{"formula": "Ga2IrSc8", "sg": "C2/m, no. 12", "case": "Mössbauer hyperfine parameters of 193Ir", "xc": "r²SCAN", "Ir isomer shift relative to Ir metal [mm/s]": 2.23}
{"formula": "IrO9V3", "sg": "C2/c, no. 15", "case": "Mössbauer hyperfine parameters of 193Ir", "xc": "r²SCAN", "Ir isomer shift relative to Ir metal [mm/s]": -1.60}
{"formula": "HfZrCoIr", "sg": "F-43m", "case": "193Ir Mössbauer spectrum", "xc": "r²SCAN", "Ir isomer shift relative to Ir metal [mm/s]": 1.99, "Ir quadrupole splitting [mm/s]": 0.00}
{"formula": "IrRh5Sc6", "sg": "Cmmm, no. 65", "case": "Mössbauer hyperfine parameters of 193Ir", "xc": "r²SCAN", "Ir isomer shift relative to Ir metal [mm/s]": 1.44}
{"formula": "BaGe2Ir3", "sg": "P6/mmm, no. 191", "case": "Mössbauer hyperfine parameters of 193Ir", "xc": "r²SCAN", "Ir isomer shift relative to Ir metal [mm/s]": -0.67}
{"formula": "InIr2Mg2", "sg": "Immm, no. 71", "case": "Mössbauer hyperfine parameters of 193Ir", "xc": "r²SCAN", "Ir isomer shift relative to Ir metal [mm/s]": 0.88}
{"formula": "BaGaIrO6", "sg": "P312, no. 149", "case": "Mössbauer hyperfine parameters of 193Ir", "xc": "r²SCAN", "Ir isomer shift relative to Ir metal [mm/s]": 1.62}
{"formula": "GdIrRuSi2", "sg": "I-4m2, no. 119", "case": "Mössbauer hyperfine parameters of 193Ir", "xc": "r²SCAN", "Ir isomer shift relative to Ir metal [mm/s]": 0.16}